First-principles data

trigonal stannic oxide in P3221, No. 154
functional: PBE+D3
unit-cell volume: 154.2 Å³
number of formula units Z: 3